Simulation summary

r2SCAN run on Sc3Pd2Zn4 (C2/m) finished: width of the hyperbolic region = 0.00 eV, average interband ε₂ between 800 and 2500 nm = 34
r2SCAN run on Al7BN8 (Cm) finished: Kurtz–Perry effective second-harmonic generation coefficient dKP = 1.39 pm/V, largest nonlinear optical coefficient d with fundamental and second harmonic polarised in the same direction = 3.30 pm/V, Miller coefficient = 0.037 pm/V